Formula  Method  Spin contribution to the U magnetic moment [μ_B]
rock-salt UO  optB86b-vdW  1.52